Simulation summary

crystal  space group  case  method  remark  result  measured
LiPbNpO5  C2/c, no. 15  -  r2SCAN shifted to the HSE06 gap  -  long-wavelength refractive index 2.14; ε_∞ 4.56; refractive index at 589 nm 2.22; long-wavelength Δn 0.169; optical birefringence at 589 nm 0.166; Abbe's number 16  -
CuMnCl4  P2/m, no. 10  -  r2SCAN+U+rVV10  -  theoretical insulating-spin bandgap 4.44 eV  -
Cs3RbTl2I6  C2/m, no. 12  -  r2SCAN+rVV10  -  mean Bader charge on cesium atoms 0.81 e; mean Bader charge on rubidium atoms 0.82 e; mean Bader charge on thallium atoms 0.61 e; mean Bader charge on iodine atoms -0.74 e  -
CsK3AuCl3  Pm-3m, no. 221  -  HSE06 hybrid DFT  -  theoretical energy gap 4.5 eV  -
Gd2GeO5  Pnma, no. 62  -  r2SCAN meta-GGA  -  modulus of elasticity in shear 70.8 GPa; Young modulus 183 GPa; Poisson's coefficient ν 0.29; theoretical density 7.14 g/cm^3; hydrostatic bulk modulus 145 GPa; universal anisotropy 0.26  Gd2GeO5 (P21/c): density = 7.07 g/cm³
Ca2MgCrN4  Pmn21, no. 31  -  r2SCAN meta-GGA  -  most intense Raman peak 891 1/cm; area % of the strongest Raman peak 14; scattering efficiency of the strongest Raman-active phonon 230 ×10⁻⁹ per cm per sr; spectrally integrated Raman efficiency (all bands) 1600 ×10⁻⁹ per cm per sr; orientationally averaged clamped-ion permittivity 5.44  -
NiIrO4  I41md  -  r2SCAN meta-GGA  -  N(E_F) with SOC 0.34 per eV per atom; cohesive energy with SOC 4.70 eV/atom  -
LaGaF6  Fm-3m  holes  HSE06 with spin–orbit coupling  The holes are so heavy that they may hop rather than move in bands, which the calculation assumes  Seebeck coefficient S at T = 300 K and doping concentration 1e+18 cm⁻³ 852 μV/K; Seebeck coefficient S at T = 300 K and doping concentration 1e+19 cm⁻³ 654 μV/K; Seebeck coefficient S at T = 300 K and doping concentration 1e+20 cm⁻³ 455 μV/K; Seebeck coefficient S at T = 300 K and doping concentration 1e+21 cm⁻³ 257 μV/K  -